According to PBEsol+DMFT, ordered SrRu₂GeAs₀.₅P₀.₅ (No. 38) (biaxially strained by -1% in the (100) plane) has a Sommerfeld coefficient γ of 5.350 mJ/(mol K²). According to r2SCAN, Co₂TiGe (No. 225) has a C_v(50 K) of 13.2 J/(mol K), a C_v(100 K) of 49.6 J/(mol K), a C_v(200 K) of 82.0 J/(mol K), a C_v(298 K) of 91.2 J/(mol K), a C_v(600 K) of 97.6 J/(mol K) and a C_v(1000 K) of 98.8 J/(mol K). According to r2SCAN, Yb₄Os₇Ge₆ (No. 229) has a hull distance of 71 meV atom⁻¹, a cohesive energy (E_coh) of 5.53 eV/atom, a N(E_F) of 0.77 per eV per atom, a band value of the electronic specific heat coefficient of 30.6 mJ/(mol K²), a calculated density of 14.43 g/cm3 and a formation energy per atom including spin-orbit coupling of -0.367 eV/atom. At the PBEsol+DMFT level, PdPt₃Ag₂Ga₂ (No. 107) shows a Sommerfeld coefficient γ of 5.136 mJ/(mol K²). At the r2SCAN level, Zr2MoB6 (P6/mmm) shows a hull distance of 69 meV atom⁻¹, a cohesive energy (E_coh) of 6.81 eV/atom, a N(E_F) of 0.29 per eV per atom, a band value of the electronic specific heat coefficient of 6.12 mJ/(mol K²) and a calculated density of 6.50 g/cm3. At the r2SCAN level, SrLa₃Mg₄ (No. 47) shows a hull distance of 26 meV atom⁻¹, a cohesive energy (E_coh) of 2.65 eV/atom, a N(E_F) of 0.91 per eV per atom, a band value of the electronic specific heat coefficient of 17.20 mJ/(mol K²) and a calculated density of 3.81 g/cm3. According to a learned potential, quasi-harmonic to first order, at constant pressure, without any electrons' part, on a structure that the potential relaxed and DFT didn't, BaCu2O2 (I41/amd) has a MLIP-predicted specific heat at constant pressure at 300 K of 107.5 J/(mol K). According to r2SCAN, BeCdGe₂P₄ (No. 82) has a lowest zone-center optical phonon frequency (negative if imaginary) of 95.72 cm-1, a mean linear expansion coefficient α at 300 K of 5.410 10⁻⁶/K, a mode-averaged Grüneisen parameter at T = 300 K of 0.752, a heat capacity at 300 K under constant pressure of 169.92 J/(mol K) and an entropy at 298.15 K of 194.88 J/(mol K). According to r2SCAN, NbVW₆ (No. 65) has a hull distance of 21 meV atom⁻¹, a cohesive energy (E_coh) of 7.42 eV/atom, a N(E_F) of 0.38 per eV per atom, a band value of the electronic specific heat coefficient of 7.20 mJ/(mol K²), a calculated density of 16.4 g/cm3 and a formation energy per atom including spin-orbit coupling of -0.045 eV/atom. According to r2SCAN, Pd₃Pt₄In (No. 139) has a hull distance of 18 meV atom⁻¹, a cohesive energy (E_coh) of 4.93 eV/atom, a N(E_F) of 1.16 per eV per atom, a band value of the electronic specific heat coefficient of 21.84 mJ/(mol K²), a calculated density of 16.18 g/cm3 and a formation energy per atom including spin-orbit coupling of -0.236 eV/atom. At the r²SCAN+rVV10 level, Ba₄Sb₂F (No. 139) shows a hull distance of 75 meV atom⁻¹, a cohesive energy (E_coh) of 3.99 eV/atom, a N(E_F) of 0.73 per eV per atom, a band value of the electronic specific heat coefficient of 12.11 mJ/(mol K²), a calculated density of 5.29 g/cm3 and a formation energy per atom including spin-orbit coupling of -1.792 eV/atom. At the PBEsol+DMFT level, PdNi₅ (No. 189) shows a Sommerfeld coefficient γ of 164.46 mJ/(mol K²). At the r²SCAN+rVV10 level, amorphous Hf79Zr11Lu10 oxide (remark: a learned potential made the glass) shows a vibrational entropy at 300 K of 2.47 k_B per atom and a zero-point vibrational energy (ZPVE) of 66.5 meV atom⁻¹. According to r2SCAN, YbSnTeO₆ (No. 149) has a hull distance of 116 meV atom⁻¹, a cohesive energy (E_coh) of 4.68 eV/atom, a N(E_F) of 0.45 per eV per atom, a band value of the electronic specific heat coefficient of 9.45 mJ/(mol K²), a calculated density of 7.07 g/cm3 and a formation energy per atom including spin-orbit coupling of -1.942 eV/atom. At the r²SCAN+U level, MgZnNiTi₃O₉ (No. 143) shows a S_vib at 50 K of 8 J/(mol K), a S_vib at 100 K of 44 J/(mol K), a S_vib at 200 K of 148 J/(mol K), a S_vib at 298 K of 246 J/(mol K), a S_vib at 600 K of 468 J/(mol K) and a S_vib at 1000 K of 650 J/(mol K). At the r²SCAN+rVV10 level, AuSn₄Te₂Se (No. 10) shows a hull distance of 52 meV atom⁻¹, a cohesive energy (E_coh) of 3.42 eV/atom, a N(E_F) of 0.31 per eV per atom, a band value of the electronic specific heat coefficient of 5.84 mJ/(mol K²), a calculated density of 7.65 g/cm3 and a formation energy per atom including spin-orbit coupling of -0.237 eV/atom.